We ran HSE06 hybrid DFT on V₅Cu (space group P4/mmm) (constrained to the Nb₅Cu lattice) and found that its theoretical band gap is 0.00 eV.
We ran DFT-LDA on Sc6BiSbPS3 (space group C2) and found that its density of states within about 0.4 eV of the Fermi level is 0.415 states/eV per atom.
When Li₂Y₂MgHfZr₃N₈ (space group Cm) is calculated with r2SCAN meta-GGA, the shear modulus is 141 GPa and the Young's modulus is 337 GPa.
We ran HSE06 hybrid DFT on Se vacancy in Mg5SeS4 (space group I4/mmm) (remark: further charges may be stable) and found that its transition level above valence band (+2/+1) is 1.88 eV, its transition level below conduction band (+2/+1) is 1.64 eV, its transition level above valence band (+1/0) is 2.21 eV and its transition level below conduction band (+1/0) is 1.30 eV.